r2SCAN gives Ir₄SiSn₃ in Pm a reflectance (450 nm) of 48 %, a reflectance (550 nm) of 50 %, a reflectance (633 nm) of 54 % and a reflectance (650 nm) of 55 %.
r2SCAN gives La₂O₇Tc₂ in Fd3̄m a mean electron effective mass of 2.30 m_e.
r2SCAN+rVV10 gives GdLiSrTe₃ in Cmcm an energy above hull of 23 meV/atom, a cohesive energy of 4.22 eV/atom, a density of 5.69 g/cm³ and a formation energy with spin-orbit coupling of -1.651 eV/atom.
r2SCAN+rVV10 gives Ba3SrCa2Te6 in C2/m (at 600 K) a lattice thermal conductivity (a) of 2.2 W/(m K), a lattice thermal conductivity (b) of 2.1 W/(m K) and a lattice thermal conductivity (c) of 2.0 W/(m K).
r2SCAN predicts that TaMo2C3 in P-62m has a density of 10.57 g/cm³, an energy above competing phases of 149 meV/atom, a cohesive energy of 7.20 eV/atom and a states at Fermi level of 0.33 per eV per atom.
r2SCAN gives the (100) surface of CaAl2Se4 in I422 (3.7 Å film) a calculated band gap of 3.38 eV.
r2SCAN predicts that Bi₉O₃₆SiSr₃Ta₇ in P1 has a mean Bader charge (Sr) of 1.63 e, a mean Bader charge (Bi) of 1.98 e, a mean Bader charge (Ta) of 3.00 e, a mean Bader charge (Si) of 3.29 e and a mean Bader charge (O) of -1.31 e.
r2SCAN predicts that La₃NbO₇ in C222₁ has a mean electronic permittivity of 4.59.
HSE06 predicts that Br₄Cl₂K₂Ti in C2/m has a calculated least direct gap of 2.67 eV and a calculated band gap with spin-orbit coupling of 2.60 eV.
r2SCAN predicts that Pr2CuO4 in Cmce has a distance to the next valence band of its spin of 0.28 eV.
r2SCAN+rVV10 gives Tl2RuCl6 in I4/mmm a field gradient Vzz (Tl) of -2.57 ×10²¹ V/m², a field gradient's asymmetry (Tl) of 0.00, a field gradient Vzz (Ru) of 19.2 ×10²¹ V/m², a field gradient's asymmetry (Ru) of 0.00, a quadrupole coupling size (Ru) of 213 MHz and a highest NQR line (Ru) of 63.9 MHz.
r2SCAN predicts that CaF₆Rh in C2/m has a calculated least direct gap of 0.51 eV.
r2SCAN gives BaNNb₃O₇ in Cm a distance to the next valence band of 0.20 eV.
HSE06 predicts that CaNaO₃Tl in P2₁/m has a calculated least direct gap of 2.36 eV, a calculated band gap with spin-orbit coupling of 2.22 eV and a calculated least direct gap with spin-orbit coupling of 2.36 eV.
r2SCAN, from the optical spectrum gives N₂TiW in P4/mmm a plasma energy of the free electrons of 8.89 eV.
r2SCAN+rVV10 predicts that CeScTe₄Tl₂ in P2/m has a net magnetic moment of 0.00 μB/atom.
r2SCAN+SOC predicts that KSn2(PO4)3 in R-3 has a valence spin splitting of 0.00 meV, a valence spin splitting coefficient α of 0.00 eV Å, a conduction spin splitting of 0.00 meV and a conduction spin splitting coefficient α of 0.00 eV Å.
LDA gives GaNaO₄V in I4̄ a density of states within about 0.2 eV of the Fermi level of 0.617 states/eV per atom, a spin polarisation near the Fermi level of 99.91 % and a largest spin moment on one atom of 0.877 μB.
HSE06 gives ZnFeI4 in I-4 a sizes of the largest moments within atomic spheres (Fe) of 3.59 μB.
HSE06 predicts that an As_N center in alpha-silicon nitride (multiplicity 6, Wyckoff letter c, fractional position 0.0, 0.69, 0.04) (remark: further charges may be stable) has a zero phonon line (electron capture at charge +1) of 4.91 eV, a relaxation energy (electron capture at charge +1) of 0.82 eV, a mean phonon energy (electron capture at charge +1) of 79 meV, a lower bound on the Huang Rhys factor (electron capture at charge +1) of 10.3, a classical barrier to nonradiative capture (electron capture at charge +1) of 5.09 eV and an emission peak if radiative (electron capture at charge +1) of 4.09 eV.
r2SCAN predicts that In₃Pt in Cmcm has a states at the Fermi level of 0.24 per eV per atom.
HSE06+SOC gives CB electrons in BGa₃N₄ in Cm a Seebeck coefficient at 600 K (doping 1e+18 per cm³) of -428 μV/K, a Seebeck coefficient at 600 K (doping 1e+19 per cm³) of -236 μV/K and a Seebeck coefficient at 600 K (doping 1e+20 per cm³) of -84 μV/K.
r2SCAN+rVV10 with HSE06 band edges predicts that the Sc₂Te₃(001)/Cu₂O(110) heterointerface has a valence offset (film less substrate) of 0.671 eV and a conduction offset (film less substrate) of -0.953 eV.
r2SCAN predicts that Ni₄Sc₂Zn₃ in Cmce has a states at the Fermi level per eV per atom of its element (Sc 3d) of 0.70, a states at the Fermi level per eV per atom of its element (Ni 3d) of 0.41 and a states at the Fermi level per eV per atom of its element (Zn 3d) of 0.015.
HSE06 gives cubic Laves phase Cr₂Nb (+1.6% [001] uniaxial strain) a lowest optical phonon at the zone centre (negative if imaginary) of 194.2 cm⁻¹.
r2SCAN+rVV10 predicts that Ba₃GdS₆Sc in R3̄c has an electrons per atom (filled shells, S 3p) of 5.1 and a band centre from the valence band top (filled shells, S 3p) of -1.49 eV.
r2SCAN predicts that the (112̄0) BaO₂Sr surface in P6̄m2 (slab thickness = 5.5 Å) has a calculated smallest direct gap of 1.223 eV.
r2SCAN predicts that N₆Sc₃TiZr₂ in C2/m has an elastic constant (C44) of 188 GPa, an elastic constant (C55) of 172 GPa, an elastic constant (C66) of 171 GPa, an elastic constant (C15) of 4.9 GPa, an elastic constant (C25) of -3.3 GPa and an elastic constant (C35) of -1.6 GPa.
HSE06 predicts that a V_S center in B₂CS in I4̄2d (remark: further charges may be stable) has a transition level above valence band (+2/+1) of 0.39 eV, a transition level below conduction band (+2/+1) of 1.83 eV, a transition level above valence band (+1/0) of 0.88 eV and a transition level below conduction band (+1/0) of 1.34 eV.
HSE06 gives the P_C–V_Si complex in 4H-silicon carbide in P6₃mc (remark: P_C–v_Si(0) can rearrange into a lower defect; P_C–v_Si(-1) can rearrange into a lower defect; P_C–v_Si can rearrange into a lower defect) a transition level above valence band (0/-1) of 1.58 eV and a transition level below conduction band (0/-1) of 1.56 eV.
r2SCAN+rVV10 predicts that Pm-3m MgAg(111) on Pnma BaSi2O5(100) (remark: this method failed a lab check: work of separation) has a work of separation of 0.961 J/m².
r2SCAN+rVV10 gives RuAs₂(001) on top of LiO(0001) a work of separation of 2.72 J/m², a shortest distance across of 1.74 Å and an interface dipole of 1.68 eV.